Computed values

## Ti2Ta (Cmcm)
HSE06 results
unit cell volume: 210.9 Å³
number of atoms in the cell: 12

## Al2BiO5 (C2/c)
PBEsol results
unit cell volume: 353.7 Å³
number of atoms in the cell: 32